Br<sub>4</sub>Cs<sub>2</sub>I<sub>2</sub>Th (space group I4/mmm, #139) / r2SCAN+rVV10 / EFG V<sub>zz</sub> (Cs): 1.36 ×10²¹ V/m² / η of the EFG at Cs: 0.00 / modulus of the cesium nuclear quadrupole coupling e²Qq/h: 0.113 MHz / highest nuclear quadrupole resonance frequency of cesium: 0.024 MHz / EFG V<sub>zz</sub> (Th): 13.7 ×10²¹ V/m² / η of the EFG at Th: 0.00